First-principles data

We ran harmonic phonons (r2SCAN, with PBEsol+U's Born charges) on Ba3Cr2S6 (No. 167) and found that its ratio of the lowest phonon gap's upper edge to its lower (1 if there is no gap) by r2SCAN is 1, its zero-point energy by r2SCAN is 33.9 meV per atom, its vibrational entropy at 298 K by r2SCAN is 355 J/(mol K) and its harmonic heat capacity at 298 K by r2SCAN is 254 J/(mol K).

When InAl(BO3)2 (No. 148) is calculated with r2SCAN, harmonic, the ratio of the lowest phonon gap's upper edge to its lower (1 if there is no gap) by r2SCAN is 1.13, the zero-point energy by r2SCAN is 106.2 meV per atom and the vibrational entropy at 298 K by r2SCAN is 121 J/(mol K).

We ran r2SCAN, harmonic on Ag2Zn2ThSiO4(AsO4)2 (No. 142) and found that its ratio of the lowest phonon gap's upper edge to its lower (1 if there is no gap) by r2SCAN is 1.08, its zero-point energy by r2SCAN is 66.9 meV per atom and its vibrational entropy at 298 K by r2SCAN is 444 J/(mol K).

When Ni10Si3O16 (No. 166) is calculated with harmonic phonons (r2SCAN, with PBEsol+U's Born charges), the ratio of the lowest phonon gap's upper edge to its lower (1 if there is no gap) by r2SCAN is 1.02, the zero-point energy by r2SCAN is 75.3 meV per atom, the vibrational entropy at 298 K by r2SCAN is 452 J/(mol K) and the harmonic heat capacity at 298 K by r2SCAN is 525 J/(mol K).